{"formula": "Fm-3m RbCl(100) on R-3m MgCN2(01-12)", "xc": "r²SCAN+rVV10", "work of separation (WoS) [J m-2]": 0.298, "d_min (film–substrate) [Å]": 2.73, "interface dipole [eV]": -0.917}
{"formula": "VPd2Ag", "sg": "P4/mmm, tetragonal", "case": "(110) surface plane, 7.8 Å film", "xc": "PBEsol", "remark": "doubtful", "density of states N(E) averaged over approximately EF ± 0.2 eV [states/eV per atom]": 0.905}
{"formula": "ZnHg4Te5", "sg": "R3m", "xc": "PBEsol", "lowest q = 0 optical phonon frequency ν_opt (minus sign if imaginary) [cm^-1]": 17.33, "mean κ_lat (T = 300 K) [W m-1 K-1]": 1.527, "in-plane (⊥ c) lattice thermal conductivity at 300 K [W m-1 K-1]": 1.663, "isotropic average of the lattice thermal conductivity tensor at 300 K in the absence of isotopic disorder [W m-1 K-1]": 1.534}
{"formula": "La3Ge6N11", "sg": "P4bm", "xc": "HSE06", "high-frequency dielectric constant ε∞": 5.22, "refractive index": 2.28, "birefringence": 0.045, "below-gap reflectance": 0.153, "electronic polarizability volume [Å³ per formula unit]": 39.6}
{"formula": "Ba6Ag5Au", "sg": "Cmmm, orthorhombic", "xc": "r2SCAN", "Fermi-level DOS projected onto Ba 5d orbitals (per eV per Ba atom)": 1.24, "Fermi-level DOS projected onto Ag 4d orbitals (per eV per Ag atom)": 0.037, "Fermi-level DOS projected onto Au 5d orbitals (per eV per Au atom)": 0.059}
{"formula": "NaAgCu2Cl4", "sg": "I-42m, tetragonal", "xc": "r2SCAN", "conduction-band effective mass [m_0]": 0.36}
{"formula": "TiRuO4", "sg": "Cmmm, orthorhombic", "xc": "r2SCAN", "D_calc [g cm⁻³]": 5.59, "E_hull (compound itself excluded from the hull) [meV/atom]": 62, "cohesive energy of the solid [eV/atom]": 5.92, "electronic density of states at the Fermi level N(EF) [per eV per atom]": 0.10}
{"formula": "GaAlO2", "sg": "R-3m", "case": "-2.4% uniaxial strain along [1-100]", "xc": "HSE06", "lowest q = 0 optical phonon frequency ν_opt (minus sign if imaginary) [cm^-1]": 119.8}